At the PET-OMAD-S (machine-learned potential) level, LiGaSb [P63/mmc] shows a cell volume per atom of 20.2 A^3/atom.
According to r2SCAN+rVV10, Sn2SbPS6 [Cmc2_1] has a cell volume per atom of 24.9 A^3/atom.